DFT results

Task: estimate the r2SCAN result for GeP2Ru3Sc3 (P-62m).
Answer: ρλ along the worst axis 116 ×10⁻¹⁶ Ω m²

Task: estimate the r2SCAN result for intermetallic LaY9In2 (P4/mmm).
Answer: ρλ along the worst axis 49.9 ×10⁻¹⁶ Ω m²

Q: What does r2SCAN give for intermetallic Ba8Pd3Au2 (Cmmm)?
A: The ρλ along the worst axis is 37.6 ×10⁻¹⁶ Ω m².

Q: What does r2SCAN give for intermetallic Co2Pt (Cmcm)?
A: The ρλ along the worst axis is 12.8 ×10⁻¹⁶ Ω m² and the spin polarization of the current is 67 %.

Q: What does r2SCAN give for MgCoRh2 (P4/mmm)?
A: The ρλ along the worst axis is 19.9 ×10⁻¹⁶ Ω m² and the spin polarization of the current is 47 %.

Q: What does r2SCAN give for La4RuAu3 (Pm)?
A: The ρλ along the worst axis is 27.2 ×10⁻¹⁶ Ω m².

Q: What does r2SCAN give for intermetallic ZrNiRh2 (P4/mmm)?
A: The ρλ along the worst axis is 11.5 ×10⁻¹⁶ Ω m² and the spin polarization of the current is -19 %.

Q: What does r2SCAN give for Ca2Ag3AuGa4 (P-4m2)?
A: The ρλ along the worst axis is 23.5 ×10⁻¹⁶ Ω m².

Task: estimate the r2SCAN result for magnesium nickel aluminum silicide (Mg3NiAl3Si2) (P-62m).
Answer: ρλ along the worst axis 28.7 ×10⁻¹⁶ Ω m²

Task: estimate the r2SCAN result for titanium phosphide (TiP) (P6_3/mmc).
Answer: ρλ along the worst axis 28.5 ×10⁻¹⁶ Ω m²

Task: estimate the r2SCAN result for intermetallic TmNiIn (P-62m).
Answer: ρλ along the worst axis 20.3 ×10⁻¹⁶ Ω m²

Task: estimate the r2SCAN result for calcium lanthanum ruthenium silicide (CaLaRu2Si2) (P4mm).
Answer: ρλ along the worst axis 22.5 ×10⁻¹⁶ Ω m²

Q: What does r2SCAN give for intermetallic Y2Zn3Sn (Fmmm)?
A: The ρλ along the worst axis is 23.8 ×10⁻¹⁶ Ω m² and the spin polarization of the current is 7 %.

Q: What does r2SCAN give for zirconium rhodium silicide (Zr2RhSi) (Pmc2_1)?
A: The ρλ along the worst axis is 32.1 ×10⁻¹⁶ Ω m².

Task: estimate the r2SCAN result for intermetallic Mg4PdAg2 (R-3m).
Answer: ρλ along the worst axis 14.4 ×10⁻¹⁶ Ω m²

Task: estimate the r2SCAN result for intermetallic Ba4MgIn3 (P4/mmm).
Answer: ρλ along the worst axis 34.0 ×10⁻¹⁶ Ω m² and spin polarization of the current 7 %

Task: estimate the r2SCAN+U+rVV10 result for Tl2AgCuBr5 (Cmc21).
Answer: ρλ along the worst axis 341 ×10⁻¹⁶ Ω m² and spin polarization of the current -24 %

Task: estimate the r2SCAN result for Ni8Ge2P (Immm).
Answer: ρλ along the worst axis 18.2 ×10⁻¹⁶ Ω m²

Q: What does r2SCAN give for intermetallic RhPdGa2 (C2/m)?
A: The ρλ along the worst axis is 21.9 ×10⁻¹⁶ Ω m².

Task: estimate the r2SCAN result for Rh6In2C (P4/mmm).
Answer: ρλ along the worst axis 12.4 ×10⁻¹⁶ Ω m²

Q: What does r2SCAN give for intermetallic TiTaFeRu (P4mm)?
A: The ρλ along the worst axis is 12.8 ×10⁻¹⁶ Ω m² and the spin polarization of the current is 23 %.

Q: What does r2SCAN give for Sc2Pt4GaAl (P4/mmm)?
A: The ρλ along the worst axis is 10.2 ×10⁻¹⁶ Ω m².

Task: estimate the r2SCAN result for intermetallic HfZnAl (P6_3/mmc).
Answer: ρλ along the worst axis 26.8 ×10⁻¹⁶ Ω m²

Task: estimate the r2SCAN result for intermetallic Ti2PdCu (I4/mmm).
Answer: ρλ along the worst axis 8.89 ×10⁻¹⁶ Ω m²

Task: estimate the r2SCAN result for intermetallic SrLaAgAu (Amm2).
Answer: ρλ along the worst axis 28.9 ×10⁻¹⁶ Ω m²

Task: estimate the r2SCAN result for intermetallic Sr2NiZnGa2 (Ibam).
Answer: ρλ along the worst axis 41.7 ×10⁻¹⁶ Ω m²

Q: What does r2SCAN give for Y8Ge3Se4S (R-3m)?
A: The ρλ along the worst axis is 29.2 ×10⁻¹⁶ Ω m².

Q: What does r2SCAN+U give for cobalt platinum iridium oxide (CoPtIrO6) (P-31c)?
A: The ρλ along the worst axis is 213 ×10⁻¹⁶ Ω m² and the spin polarization of the current is 98 %.

Task: estimate the r2SCAN result for sodium copper selenide (NaCuSe3) (C2/c).
Answer: ρλ along the worst axis 88.4 ×10⁻¹⁶ Ω m²

Task: estimate the r2SCAN result for intermetallic Ba2Pt3CuZn4 (P-4m2).
Answer: ρλ along the worst axis 33.6 ×10⁻¹⁶ Ω m²

Q: What does r2SCAN give for NbCo6Al5 (Cmmm)?
A: The ρλ along the worst axis is 79.5 ×10⁻¹⁶ Ω m².

Q: What does r2SCAN give for scandium silicide (ScSi2) (Cmcm)?
A: The ρλ along the worst axis is 19.1 ×10⁻¹⁶ Ω m².